Calculated properties

Bi_Sn (site 1 of 2) in rhombohedral Ge1 Mg1 O6 Sn2 (R3) (1 out of 8) was studied in LDA (remark: doubtful: it includes the strain energy of another functional's geometry), where its substitution energy equals 2.23 eV. Mo substituting for P (site 2 of 2) in CaP2N4 (Cc) (1 in 8) was studied in r2SCAN, where its substitution energy equals 2.41 eV.